Calculated properties

Ir₉FeHf₂ (P4/mmm) / r²SCAN / energy above the hull (EAH) 22 meV per atom / cohesion energy 7.37 eV/atom / DOS(EF) 0.68 per eV per atom / unrenormalized Sommerfeld coefficient γ0 19.2 mJ/(mol K²) / crystal density 19.99 g/cm³ / formation enthalpy with spin-orbit coupling -0.579 eV/atom